DFT results

compound & symmetry & method & formation energy [eV per atom] \\
\hline
CdMgSSe & R3m, rhombohedral & DFT (PBEsol) & -0.93 \\
PbZnO$_2$ & P4mm, tetragonal & DFT (r2SCAN) & -1.19 \\
3R-Ta$_2$CS$_2$ & R$\bar{3}$m, rhombohedral & r²SCAN+rVV10 & -1.08 \\
AcAuN & C2/m & r²SCAN+rVV10 & -0.82 \\
VS$_3$ & C2/m, monoclinic & DFT (r2SCAN) & -0.65 \\
GeSb & P63/mmc & MACE-MPA-0 (machine-learned potential) & 0.17 \\
Cu$_5$In$_6$ & P4/mmm, tetragonal & DFT (PBE) & 0.10 \\
Sc2Sb & P4/nmm & r²SCAN+rVV10 & -0.92 \\